First-principles data

At the LAK level, PbGaPt2Mg4 (P-6m2) (remark: doubtful: it includes the strain energy of another functional's geometry) shows a ΔEf of -0.48 eV per atom. At the DFT-r2SCAN level, a ZnSe2O5(010) slab (Pbcn) (ZnO3 termination above 2 Se, from the bulk band edges) shows a surface ionization potential (IP) of 7.29 eV.